HSE06 with spin-orbit coupling predicts that Sb4Te3 (R-3m) has a separation of the Weyl points nearest the Fermi level by HSE06 of 0.00 Å⁻¹ and a log10 of the conduction electrons per cm³ at 300 K by HSE06 of 18.2.